First-principles data

Ru₃ScZr₂ (P4/mmm) | r²SCAN | absorptive part of the interband relative permittivity at 3 eV 19 | absorptive part of the interband relative permittivity at 5 eV 13
Ir₄Nb₃V (P2/m) | r²SCAN | V magnetic moment 1.04 μ_B
Au₂NiSc₃Zn₃ (P6̄2m) | r²SCAN | Sc 3d projected DOS at the Fermi level (states/eV per Sc atom) 1.08 | Ni 3d projected DOS at the Fermi level (states/eV per Ni atom) 0.55 | Au 5d projected DOS at the Fermi level (states/eV per Au atom) 0.066 | Zn 3d projected DOS at the Fermi level (states/eV per Zn atom) 0.011
C₂₆H₂₈Cl₂CuN₄O₈ (P1̄) | r²SCAN+rVV10 | θCW -1.3 K
GaN, Ni replacing Ga (Ni_Ga), growth conditions giving the lowest defect formation energy | r²SCAN with HSE06 band edges (remark: further charges may be stable) | formation energy for EF in the middle of the band gap 3.26 eV
MgGa2TeO6 (C2/c) | r²SCAN | ε_inf 4.06 | ε_ion 9.28 | index of refraction 2.02 | birefringence 0.130 | sub-gap reflectivity R 0.113 | clamped-ion polarisability 14.4 Å³ per formula unit
Cl₂CsI (R3̄m), holes | r²SCAN+SOC | largest ratio of power factor to scattering time at 300 K 19 ×10¹⁰ W/(m K² s) | largest ratio of power factor to scattering time at 600 K 31 ×10¹⁰ W/(m K² s) | largest ratio of power factor to scattering time at 900 K 36 ×10¹⁰ W/(m K² s)
NaCa2PuTe4 (P2/m) | r²SCAN+rVV10 | volume 32.0 A^3/atom
C₃Mo₂W (P6̄m2) | r²SCAN | shear elastic modulus 267 GPa | elastic modulus (E) 649 GPa
(100) F₆VZr surface (Fm3̄m), top layer a half-occupied layer of F, then ZrVF₄, 2 F and ZrVF₄, from the bulk band edges | r²SCAN+U | surface EA 2.88 eV
ZrCo2B2 (P21/m) | r²SCAN | calculated bandgap 0.00 eV
TiZr (I4/mmm) | GGA-PBEsol | electronic density of states near the Fermi level (within about 0.2 eV) 1.508 states/eV per atom
Cr₂GaTa (P4/mmm) | PET-OMat-S (machine-learned potential) (remark: without LO-TO splitting) | highest phonon wavenumber at q = 0 (without LO–TO splitting) 276 cm^-1
K₄SSe (R3̄m) | r²SCAN+rVV10 | ΔE_hull 2 meV/atom | cohesion energy 2.86 eV per atom | volumetric mass density 2.11 g/cm^3
AlLa (P6₃/mmc) | GGA-PBEsol | ρ(300 K) 59.9 micro-ohm cm
Ca₄In₃Sn (P4/mmm) | r²SCAN | absorptive part of the interband relative permittivity at 0.5 eV 53 | absorptive part of the interband relative permittivity at 0.75 eV 23 | absorptive part of the interband relative permittivity at 1 eV 22 | absorptive part of the interband relative permittivity at 1.25 eV 16 | absorptive part of the interband relative permittivity at 1.5 eV 17 | absorptive part of the interband relative permittivity at 2 eV 8.6